Simulation summary

According to r2SCAN+rVV10, C₁₆H₁₄N₄O₅ in P-1 has a formation energy of -0.2 eV atom⁻¹.
At the r2SCAN+rVV10 level, Ba₂LaIn₂Bi₄ in C2/m shows an imaginary dielectric function ε2 (interband only) at 3 eV of 17 and an imaginary dielectric function ε2 (interband only) at 5 eV of 6.7.
According to r2SCAN shifted to the HSE06 gap + SOC, YPoI in Pmmn has a calculated onset energy in excess of the band gap Eg of 0.86 eV, a threshold energy for direct absorption of 10 per micrometer of 2.19 eV, a direct contribution to the absorption coefficient at 589 nm of 5.6 per μm and an ideal solar conversion efficiency of a 0.5 micron thick PV cell without phonon-assisted absorption of 12.4 %.
According to hybrid DFT (HSE06), SrVSeO₆ in P-31c has a calculated minimum direct band gap of 2.99 eV.
At the r2SCAN with HSE06 band edges level, a carbon-on-oxygen substitution (CO) in Ag₂₅Bi₃O₁₈ in P-3 (Wyckoff position 6g (0.08, 0.17, 0.7), in equilibrium with the host's decomposition products) (remark: further charges may be stable) shows a defect formation energy at mid-gap of 5.96 eV.
According to DFT (r2SCAN), strontium tellurate (SrTeO₄) in Pbcn has a specific heat at constant volume at 298 K of 0.404 kJ/(kg K).
According to r2SCAN+U, copper oxysulfate (Cu₂O(SO₄)) in I4₁/amd has a max. AM spin splitting of 0.37 eV, an average altermagnetic (AM) splitting of opposite-spin bands of 0.089 eV and an energy by which the lowest altermagnetic ordering is favored over its best non-AM competitor of 2.9 meV per magnetic atom.
According to r2SCAN+rVV10, SrRh in R-3m has a monolayer thickness between outermost atomic centers of 3.79 Å, a lattice strain on going from bulk to free-standing monolayer of 1.6 %, a repeat distance per layer in the bulk of 8.12 Å and a minimum interlayer atom–atom distance of 4.77 Å.
At the DFT (r2SCAN) level, KEuIrH6 in F-43m shows a modulus of rigidity of 21 GPa and a Young's modulus of 54 GPa.
At the DFT (r2SCAN) level, EuSn₃ (111) in Pm-3m (EuSn₃ termination above EuSn₃) shows a perpendicular relaxation of the outermost tin atoms away from the slab's central plane of -0.03 Å and a perpendicular relaxation of the outermost europium atoms away from the slab's central plane of -0.09 Å.
According to r2SCAN+rVV10, C15H13ClN2S in P-1 has a formation energy of 0.0 eV atom⁻¹.
According to DFT (r2SCAN), Pd3Pt5 in R-3m has a modulus of rigidity of 65.6 GPa, a Young's modulus of 180 GPa, a ν of 0.37, a mass density of 17.8 g/cm3, a B of 235 GPa and an A^U of 0.60.